* CaAu4P2 (space group R-3m, #166): DFT (PBEsol) cell volume V (hexagonal axes) 384.2 Å³, number of formula units Z 3, volume per atom 18.30 Å³
* Sc6ZnTe2 (space group Pnma, #62): DFT (r2SCAN) unit cell volume 836.6 Å³, number of atoms in the cell 36
* NbTaTi2Si4 (space group Pmm2, #25): DFT (r2SCAN) volume of the unit cell 121.0 Å³, number of formula units Z 1
* Ti3Pt2CoAl3 (space group P-62m, #189): mBEEF volume of the conventional unit cell (Z = 1) 133.2 Å³